compound, system, method, migration barrier in all three directions [eV]
aluminium antimonide, "diffusion of interstitial antimony, path: the easiest that leads in all three directions", r2SCAN+rVV10 on a learned potential's paths, 0.71